DFT results

With r²SCAN+rVV10, we obtain for Cs5P2I2 (space group Cmce) a volume of the conventional unit cell of 1579 Å³ and a number of atoms in the cell of 36. With DFT (PBEsol), we obtain for monoclinic Hg3MgSr2 (space group Cm) a volume of the conventional unit cell (12 atoms) of 330.8 Å³. Calculations on monoclinic GeO4Si (space group P2_1) with DFT (PBEsol) yield a unit cell volume of 187.2 Å³ and a number of atoms in the cell of 12. Calculations on trigonal AlGeO3 (space group P-31m) with MACE-MPA-0 (machine-learned potential) yield a cell volume V (10 atoms) of 121.8 Å³. Calculations on MgNbVO2F8 (space group Cm) with r²SCAN+D3(BJ) yield a cell volume V (26 atoms) of 382.8 Å³. Calculations on rhombohedral FeLaO2 (space group R-3m) with r²SCAN+U yield a unit cell volume (hexagonal axes) of 222.2 Å³ and a number of formula units Z of 3. Calculations on BaGaO(BO3) (space group C2/c) with DFT (r2SCAN) yield a unit cell volume (56 atoms) of 879.2 Å³. Calculations on TbB2 (space group P6/mmm) with r²SCANh yield a unit-cell volume of 36.75 Å³ and a number of atoms in the cell of 3.